Simulation summary

* Al$_{5}$Mo$_{7}$N$_{14}$ in Cm: DFT (r2SCAN) density ρ 6.58 g/cm^3, energy above the lowest-energy combination of other phases 58 meV atom⁻¹, cohesive energy 5.72 eV/atom, DOS at the Fermi level 0.07 per eV per atom
* Fm-3m TiC(100) on C2/m Lu2Si2O7(110): r²SCAN+rVV10 (remark: this method failed a lab check: work of separation) ideal work of separation (W$_{sep}$) 0.97 J m⁻²
* gadolinium oxytelluride in I4/mmm, at 600 K: DFT (r2SCAN) wavenumber below which vibrational modes carry 50% of the heat current 91 cm^-1, wavenumber below which vibrational modes carry 90% of the heat current 413 cm^-1
* MnInGaO$_{4}$ in Imma: r²SCAN+U shifted to the HSE06 gap computed offset of the absorption onset above the band gap 1.27 eV, direct absorption onset at α = 10 μm⁻¹ 4.10 eV, absorption coefficient at 589 nm from direct transitions 0.34 per μm, maximum theoretical PV efficiency for a 0.5-micrometer-thick absorber (direct absorption only) 9.5 %
* C6H12O in Pc, Be on C's site: r²SCAN+rVV10, against HSE06's band edges donor CTL below the CB minimum 6.81 eV, acceptor ionization energy ΔE$_{A}$ from the valence band edge 6.22 eV, deepest defect transition level, from the nearer of the VBM and CBM 0.94 eV, defect luminescence band maximum 4.76 eV, classical capture barrier 4.93 eV
* BaFe2GeSe6 in P21212: DFT (r2SCAN) density ρ 4.45 g/cm^3, energy above the lowest-energy combination of other phases 25 meV atom⁻¹, cohesive energy 3.83 eV/atom
* KTl2CdCl5 in Immm: r²SCAN+rVV10 hole mass parallel to the c-axis 0.39 m_0, hole effective mass along the b axis 1.1 m_0, effective hole mass parallel to a 6.2 m_0
* bixbyite indium sesquioxide, Sn$_{In}$-V$_{O}$ associate: DFT (r2SCAN) relative energy of the most stable configuration found at 3.83 Å separation (q = +3, closest pair set to zero) -0.18 eV, relative energy of the most stable configuration found at 4.03 Å separation (q = +3, closest pair set to zero) -0.33 eV, relative energy of the most stable configuration found at 4.28 Å separation (q = +3, closest pair set to zero) -0.35 eV, relative energy of the most stable configuration found at 4.3 Å separation (q = +3, closest pair set to zero) -0.36 eV, relative energy of the most stable configuration found at 4.31 Å separation (q = +3, closest pair set to zero) -0.24 eV, relative energy of the most stable configuration found at 4.34 Å separation (q = +3, closest pair set to zero) -0.26 eV
* SrMgO$_{2}$ in Pnma: DFT (r2SCAN) bulk modulus K 66 GPa
* MgRhAuZn in F-43m: DFT (r2SCAN) computed band-gap energy (incl. SOC) 0.00 eV
* orthorhombic potassium calcium fluoride in Pnma, Ca$_{K}$ defect: r²SCAN with HSE06 band edges (remark: further charges may be stable) unpaired electron number in the q = +1 state 0.00, unpaired electron number in the q = 0 state 1
* La$_{2}$RhPt$_{3}$Ge$_{4}$ in P-4m2: DFT (r2SCAN) density of states at the Fermi energy 0.51 per eV per atom
* Ag5Au6Sb in Immm: DFT (r2SCAN) avg. Im ε$_{inter}$ for λ from 800 to 2500 nm 55
* GeVMoO$_{6}$ in Pc: r²SCAN+U and HSE06 elastic stiffness constant C$_{44}$ 134 GPa, elastic stiffness constant C$_{55}$ 133 GPa, elastic stiffness constant C$_{66}$ 220 GPa, elastic stiffness constant C$_{15}$ -7.9 GPa, elastic stiffness constant C$_{25}$ 1.5 GPa, elastic stiffness constant C$_{35}$ -3.2 GPa
* tetragonal erbium pyrogermanate, O$_{i}$ defect: r²SCAN with HSE06 band edges (remark: further charges may be stable) unpaired electron number in the q = +2 state 0.00, unpaired electron number in the q = +1 state 1, unpaired electron number in the q = 0 state 0.00, unpaired electron number in the q = -2 state 0.00
* SrYO in C2/m: r²SCAN+rVV10 average atomic basin volume of strontium from Bader analysis 45.9 Å³, average atomic basin volume of yttrium from Bader analysis 35.5 Å³, average atomic basin volume of oxygen from Bader analysis 15.8 Å³
* Y2In2Se5S in Cm: rVV10 formation enthalpy -1.19 eV/atom
* SrY$_{3}$Zn$_{4}$ in P4/mmm: DFT (r2SCAN) real part ε$_{1}$ of the complex permittivity for 633 nm light 0.51, Im(ε) at 633 nm 17
* SrAuAs$_{2}$ in Cmcm: DFT (r2SCAN) Fermi-level density of states g(E$_{F}$) in the presence of SOC 0.40 per eV per atom
* SrCuSn$_{2}$ in Cmcm, dilute Al impurity: DFT (r2SCAN) (remark: it replaces Sn; with a chemical potential of -0.27 eV for the replaced atom) heat of solution with respect to the pure elemental solute -0.10 eV
* boron carbide in Cm, Mn$_{i}$ defect: the study of a defect (r²SCAN, against HSE06's band edges) formation energy of the defect with the Fermi level at mid-gap, under growth conditions that favour it 4.92 eV, interstitial E$_{f}$ at E$_{F}$ = E$_{g}$/2 (elemental chemical potential) 4.14 eV
* Ti$_{7}$In$_{4}$ in R-3m, +1% uniaxial strain along [0001]: DFT-LDA (remark: doubtful) maximum local spin moment 0.002 Bohr magnetons
* CoAl$_{2}$ in Fm-3m: EAM (force field) mean atomic volume 16.8 Å³ per atom
* Mg3TeO6 in R-3: DFT (r2SCAN) shear modulus G 77 GPa, E 194 GPa